DFT results

According to r2SCAN, EuCo2Si2 (I4/mmm) has a V/N of 15.3 A^3/atom.
According to r2SCAN+rVV10 with HSE06 band edges, the NdOCl(001)/CaMg2Bi2(0001) heterojunction (remark: 4f levels left out) has a barrier height for holes going from NdOCl to CaMg2Bi2 of -5.23 eV.
At the r2SCAN level, Sr3Ru2Sn7 (Cmmm) shows a first-neighbor distance r(Ru–Sn) of 2.59 Å and a first-neighbor distance r(Sr–Sn) of 3.38 Å.
At the HSE06 level, substitutional phosphorus on the silicon site (P_{Si}) in hexagonal BaHfO9Si3 (#188) shows a (+/-) defect level above the top of the valence band of 5.13 eV and a (+/-) defect level below the bottom of the conduction band of 1.35 eV.